Calculated properties

Ag2SnTe2Se (Cmc2_1), valence-band holes; r2SCAN + spin-orbit coupling (remark: The undoped crystal's own electrons and holes change the coefficient by 10 μV/K or more up to 10¹⁹ per cm³ at 300 K, up to 10²⁰ at 600 K and up to 10²⁰ at 900 K, and the second set's often at heavier doping and lower temperature too. Those values, of which some even have their sign reversed, hang on the gap, and on giving electrons and holes the same relaxation time. r2SCAN usually makes a gap too narrow. HSE06 gives these bands a gap of 0.37 eV); Seebeck coefficient at 300 K (doping 1e+18 per cm³) -3 μV/K; Seebeck coefficient at 300 K (doping 1e+19 per cm³) 283 μV/K; Seebeck coefficient at 300 K (doping 1e+20 per cm³) 162 μV/K; Seebeck coefficient at 300 K (doping 1e+21 per cm³) 44 μV/K